Computed values

When triclinic HgMnBr5 (mercury manganese bromide) in No. 2 is calculated with r2SCAN+U+rVV10, the electron m* at 9° relative to the a axis is 1.3 mₑ, the electron effective mass along a direction 16° from [001] is 2.1 mₑ and the effective mass of electrons (3° from the normal to the a–c plane) is 9.9 mₑ.
When chalcopyrite GaAs0.5P0.5 is calculated with DFT (r2SCAN), the electron mass m* in the basal (ab) plane is 0.18 mₑ and the c-axis electron effective mass is 0.17 mₑ.
When monoclinic NdSO4Cl in No. 14 is calculated with DFT (r2SCAN), the electron mass parallel to the b-axis is 1.3 mₑ, the electron effective mass along a direction 17° from [101] is 1.5 mₑ and the electron effective mass along a direction 2° from [10−1] is 1.8 mₑ.
We ran r2SCAN+rVV10 on β′-As2Te3 in P21/m and found that its electron mass parallel to the b-axis is 0.090 mₑ, its electron effective mass along a is 0.096 mₑ and its out-of-plane (⊥ ab) electron effective mass m* is 0.22 mₑ. When As2Te3 (C2/m) is measured, the electron mass is 0.36 m_e (300 K).
When CaMnB2O5 in P21/c is calculated with r2SCAN+U, the electron mass parallel to the b-axis is 0.50 mₑ, the electron effective mass along a direction 8° from [001] is 0.53 mₑ and the conduction-band effective mass 8° off the bc-plane normal is 0.62 mₑ.
When RbNpS2 in R-3m is calculated with r2SCAN+rVV10, the electron mass m* in the basal (ab) plane is 0.38 mₑ and the c-axis electron effective mass is 0.70 mₑ.
We ran DFT (r2SCAN) on orthorhombic NpRbSbO6 in No. 74 and found that its electron effective mass along a is 0.96 mₑ, its electron mass parallel to the b-axis is 0.98 mₑ and its c-axis electron effective mass is 1.1 mₑ.
We ran DFT (r2SCAN) on monoclinic KNpVO6 (potassium neptunium vanadium oxide) in No. 5 and found that its electron effective mass along a is 3.8 mₑ and its electron mass parallel to the b-axis is 4.2 mₑ.
When monoclinic Rb3ScCr2S6 (rubidium scandium chromium sulfide) in No. 12 is calculated with DFT (r2SCAN), the electron m* at 16° relative to the a axis is 1.6 mₑ, the electron mass parallel to the b-axis is 2.5 mₑ and the me* at 16° from the ab-plane normal is 4.3 mₑ.
We ran DFT (r2SCAN) on TlAgV2O6 in C2/c and found that its electron effective mass along a direction 8° from [101] is 7.4 mₑ, its electron effective mass along a direction 26° from [10−1] is 11 mₑ and its electron mass parallel to the b-axis is 20 mₑ.
When Tl3SBr in C2/m is calculated with r2SCAN+rVV10, the electron mass parallel to the b-axis is 0.41 mₑ, the out-of-plane (⊥ ab) electron effective mass m* is 0.50 mₑ and the electron effective mass along a is 1.1 mₑ.
When rhombohedral Rb2LiRhF6 (rubidium lithium rhodium fluoride) in No. 166 is calculated with DFT (r2SCAN), the electron mass m* in the basal (ab) plane is 8.2 mₑ.